DFT results

| formula | symmetry | theory | clean-limit London penetration depth (r2SCAN, with any spin-orbit correction) [nm] | r2SCAN superconducting coherence length in the clean limit, including any spin-orbit correction [nm] | λ⟨ω²⟩ (r2SCAN, with any SOC correction) [meV²] | ω_log (r2SCAN, with any SOC correction) [meV] | pair-breaking current density in the absence of defects [MA/cm²] |
|---|---|---|---|---|---|---|---|
| Sc6GeSe5 | C2/m | r2SCAN meta-GGA | 56 | 2889 | 160 | 18.4 | 1.11 |